1. orthorhombic ScPdSi (Pnma, orthorhombic): GGA-PBEsol volume of the unit cell (12 atoms) 193.5 Å³
2. 3R-NbS₂ (R3m, rhombohedral): PBE+D3(BJ) conventional cell volume (hexagonal axes, Z = 3) 166.0 Å³, volume per atom 18.45 Å³
3. tetragonal CaCuGe (P4/nmm, tetragonal): PET-OMat-S (machine-learned potential) volume of the unit cell (Z = 2) 121.6 Å³, volume per atom 20.26 Å³
4. monoclinic PtAg₅ (P2/m, monoclinic): HSE06 cell volume V 102.7 Å³, number of atoms in the cell 6
5. orthorhombic Fe₇Pt (Cmmm, orthorhombic): GGA-PBEsol unit cell volume (16 atoms) 187.8 Å³
6. triclinic C₁₆H₁₀ZnN₄O₂ (P1̄, triclinic): PET-OMAD-S+D3(BJ) (machine-learned potential) (remark: doubtful: it relaxed to a cell whose proportions differ from the given one's by over 8%) cell volume 314.8 Å³, number of atoms in the cell 33, volume per atom 9.541 Å³
7. hexagonal TaNi₅ (P6̄2m, hexagonal): OFR2 cell volume V (6 atoms) 68.47 Å³
8. orthorhombic Pb₃ZnSe₂Te₂ (Amm2, orthorhombic): r²SCAN unit cell volume (Z = 2) 502.4 Å³, volume per atom 31.40 Å³